First-principles data

Within r2SCAN meta-GGA, Sc₄CBiSb [Cmcm] is found to have an electrons per atom (filled shells, Bi 6p) of 4.0, a band centre from the Fermi level (filled shells, Bi 6p) of -3.34 eV, an electrons per atom (filled shells, Sb 5s) of 1.6, a band centre from the Fermi level (filled shells, Sb 5s) of -10.17 eV, an electrons per atom (filled shells, Sb 5p) of 4.1 and a band centre from the Fermi level (filled shells, Sb 5p) of -3.41 eV.